Computed values

PBE0 run on rocksalt rubidium bromide (Fm3̄m) finished: unit cell volume (Z = 4) = 338.6 Å³
SevenNet-l3i5 (machine-learned potential) run on Fe₄Pt₂Ni (I4mm) finished: unit cell volume (Z = 2) = 168.7 Å³, volume per atom = 12.05 Å³
r²SCAN run on CaTi3In2 (P4/mmm) finished: unit cell volume (6 atoms) = 128.1 Å³
MACE-MPA-0 (machine-learned potential) run on CoPd3Zn4 (P4/mmm) finished: unit cell volume (8 atoms) = 110.8 Å³
GGA-PBE run on thiospinel iron diindium tetrasulfide finished: unit cell volume = 1235 Å³, number of atoms in the cell = 56, volume per atom = 22.05 Å³
r²SCAN run on Cs₂CuO₃ (Cmcm) finished: unit cell volume = 532.1 Å³, number of atoms in the cell = 24
N12 run on Y₂Ir₂Cd (Immm) finished: unit cell volume (10 atoms) = 208.6 Å³
r²SCAN+rVV10 run on RbNi2Se3 (R-3m) finished: unit cell volume (hexagonal axes) = 843.1 Å³, number of formula units Z = 6
optB88-vdW run on ordered Cd₀.₅Hg₀.₅O (Pmmn) finished: unit cell volume = 113.6 Å³, number of atoms in the cell = 8
PET-MAD-S 1.6 (machine-learned potential) run on CaAg₂Se₂ (P3̄m1) finished: unit cell volume (Z = 1) = 116.6 Å³
r²SCAN run on Nb₂Cr₃Ni₇P₁₁S₂ (P3m1) finished: unit cell volume (Z = 1) = 342.2 Å³
BEEF-vdW run on NiSn (P2₁3) finished: unit cell volume = 135.5 Å³, number of formula units Z = 4
r²SCAN run on MgAgInTe₃ (P1) finished: unit cell volume (6 atoms) = 203.9 Å³
GFN1-xTB (tight binding) run on CuAg₃Cl₄ (P4̄3m) finished: unit cell volume = 205.0 Å³, number of formula units Z = 1
r²SCAN run on ZrTiW₄ (F4̄3m) finished: unit cell volume = 428.6 Å³, number of formula units Z = 4
GGA-PBE run on RbMn₄As₃ (P4/mmm) finished: unit cell volume (Z = 1) = 172.8 Å³
AM05 run on tetragonal copper cadmium germanium selenide finished: unit cell volume = 371.0 Å³, number of atoms in the cell = 16
r²SCAN+rVV10 run on Cs₃SrPb₂Cl₉ (P3̄m1) finished: unit cell volume = 535.9 Å³, number of atoms in the cell = 15
r²SCAN run on LaNiHg₂ (Cmcm) finished: unit cell volume (16 atoms) = 344.5 Å³, volume per atom = 21.53 Å³
GGA-PBE run on CoAg (Pmmn) finished: unit cell volume = 58.51 Å³, number of atoms in the cell = 4
OFR2 run on LaW₂Al₄ (I4/mmm) finished: unit cell volume (14 atoms) = 248.1 Å³
r²SCAN run on Al₄PN₃ (P4̄3m) finished: unit cell volume = 100.6 Å³, number of atoms in the cell = 8, volume per atom = 12.57 Å³
MS-PBEl run on TiCoNiAl (P4₂22) finished: unit cell volume = 199.0 Å³, number of atoms in the cell = 16, volume per atom = 12.44 Å³
PET-OMAD-S+D3(BJ) (machine-learned potential) run on ordered MgSn₀.₇₅Si₀.₂₅N₂ (P3m1) finished: unit cell volume = 205.6 Å³, number of atoms in the cell = 16
PET-MAD-S 1.6 (machine-learned potential) run on Ag2ZnSnS3Se (P1) finished: unit cell volume (8 atoms) = 190.3 Å³
r²SCAN run on Ag₃Zn (I4/mmm) finished: unit cell volume = 131.7 Å³, number of formula units Z = 2
PBE+D3 run on InAlN₂ (R3m) finished: unit cell volume (hexagonal axes) = 316.1 Å³, number of formula units Z = 6
GGA-PBEsol run on NbPd (P4/mmm) finished: unit cell volume (2 atoms) = 31.42 Å³
rVV10 run on FePd2O6 (P-31m) (remark: doubtful) finished: unit cell volume (9 atoms) = 100.9 Å³
r²SCAN run on GeS₂ (germanium disulphide) (I4̄2d) finished: unit cell volume (Z = 4) = 289.3 Å³
r²SCAN run on ThPa₂Hf₂P₅ (R3m) finished: unit cell volume (hexagonal axes) = 625.2 Å³, number of atoms in the cell = 30
r²SCAN run on Sc₂Au₄Al₃ (Cmce) finished: unit cell volume = 643.3 Å³, number of formula units Z = 4, volume per atom = 17.87 Å³